Computed values

monoclinic Pb7S6Se (No. 12) by r2SCAN meta-GGA → unit cell volume (28 atoms) 757.3 Å³
rhombohedral ordered Ga0.5Al0.5Sb (No. 166) by DFT-LDA → unit cell volume (hexagonal axes, 12 atoms) 273.3 Å³, volume per atom 22.77 Å³
Hf3SbN (Pm-3m) by r2SCAN meta-GGA → unit cell volume 87.96 Å³, number of atoms in the cell 5
MAX-phase V2GaC by r²SCAN+rVV10 → unit cell volume 93.74 Å³, number of atoms in the cell 8